## Cu2ZrGa [Fm-3m]
DFT-PBE results
unit-cell volume (Z = 4): 242.7 Å³
volume per atom: 15.17 Å³

## YSc2Al2N5 [Cm]
PET-OMAD-S+D3(BJ) (machine-learned potential) results
unit-cell volume: 210.0 Å³
number of atoms in the cell: 20

## LaGdV₂O₆ [P4/mmm]
SevenNet-0 (machine-learned potential) results
remark: not the ground state
conventional cell volume: 121.7 Å³
number of formula units Z: 1
volume per atom: 12.17 Å³

## CaLaF₅ [I4₁md]
DFT-r2SCAN results
cell volume (28 atoms): 362.9 Å³

## Y2AuSn [Amm2]
DFT-r2SCAN results
volume of the unit cell (8 atoms): 208.3 Å³
volume per atom: 26.04 Å³

## BeMoO4 [I-4]
DFT-r2SCAN results
unit cell volume: 229.3 Å³
number of formula units Z: 2
volume per atom: 19.11 Å³

## LiNiSn [F4̄3m]
r2SCAN+rVV10 results
volume of the unit cell: 203.8 Å³
number of atoms in the cell: 12

## NiZrSe₅ [P2₁/m]
r2SCAN+rVV10 results
cell volume: 1547 Å³
number of atoms in the cell: 70
volume per atom: 22.10 Å³

## Ag2Al2SSe3 [C2]
DFT-r2SCAN results
cell volume (16 atoms): 378.8 Å³

## Al₅SnAs₃Te [Cm]
DFT-r2SCAN results
volume of the conventional unit cell: 512.8 Å³
number of atoms in the cell: 20

## Sr₂In₃Bi₂ [C2/m]
DFT-PBEsol results
cell volume V: 435.5 Å³
number of atoms in the cell: 14

## Hg2AuSbF6 [R3]
r2SCAN+rVV10 results
volume of the unit cell (hexagonal axes, 30 atoms): 457.2 Å³
volume per atom: 15.24 Å³

## Cu2TlTe2 [I4/mmm]
DFT-PBEsol results
unit cell volume (10 atoms): 235.0 Å³

## Sc₅Ti₄N₇ [R3̄m]
DFT-r2SCAN results
conventional cell volume (hexagonal axes): 564.5 Å³
number of formula units Z: 3

## In4GaSb5 [Imm2]
PET-OMAD-S (machine-learned potential) results
unit cell volume: 666.3 Å³
number of atoms in the cell: 20

## YCuAl [C2/m]
vdW-DF2 results
unit cell volume (Z = 4): 246.8 Å³
volume per atom: 20.57 Å³

## CuFeCr4Se8 [F-43m]
DFT-r2SCAN results
unit cell volume (56 atoms): 1141 Å³

## Nb₃MoRu₂ [P4/mmm]
DFT-r2SCAN results
volume of the conventional unit cell: 96.60 Å³
number of atoms in the cell: 6

## Mn6OsGe [Fm-3m]
DFT-r2SCAN results
unit cell volume: 443.8 Å³
number of atoms in the cell: 32

## TaB₂ [Pmmn]
rev-vdW-DF2 results
unit-cell volume (6 atoms): 62.68 Å³
volume per atom: 10.45 Å³

## HgGeSb₂ [R3̄m]
optB88-vdW results
volume of the unit cell (hexagonal axes): 321.2 Å³
number of formula units Z: 3

## BiPO₄ [Cmcm]
DFT-r2SCAN results
cell volume: 322.3 Å³
number of formula units Z: 4
volume per atom: 13.43 Å³

## Ti₂MoRu₉ [P3̄m1]
mBEEF results
unit-cell volume (12 atoms): 165.3 Å³

## CuHg2GaSe4 [Ama2]
DFT-PBEsol results
volume of the unit cell: 800.8 Å³
number of atoms in the cell: 32

## Ga₂AlSb₃ [I4̄m2]
DFT-r2SCAN results
volume of the conventional unit cell (12 atoms): 349.3 Å³

## Zn2SiGeP4 [I-4]
DFT-r2SCAN results
unit-cell volume: 310.4 Å³
number of formula units Z: 2
volume per atom: 19.40 Å³

## Ti₂SiC [P6̄m2]
DFT-PBEsol results
conventional cell volume: 51.51 Å³
number of formula units Z: 1

## VCoSi [F-43m]
PET-OMat-S (machine-learned potential) results
unit-cell volume: 159.3 Å³
number of atoms in the cell: 12

## Ag₂SiTe₃ [Cc]
r2SCAN+rVV10 results
conventional cell volume: 713.0 Å³
number of formula units Z: 4
volume per atom: 29.71 Å³

## MnCo₂PtNi₄ [P4/mmm]
OFR2 results
cell volume V (8 atoms): 90.91 Å³

## Ga₃AlP₂Sb₂ [Pmm2]
DFT-HSE06 results
cell volume V: 195.7 Å³
number of formula units Z: 1

## ScInGa₂O₆ [P3̄m1]
PET-MAD-S 1.6 (machine-learned potential) results
unit cell volume: 112.5 Å³
number of atoms in the cell: 10